DFT results

* Tl2HgSiSe4 (I-42m): r2SCAN and r2SCAN+rVV10 highest longitudinal-optic (LO) polar mode frequency 415 cm-1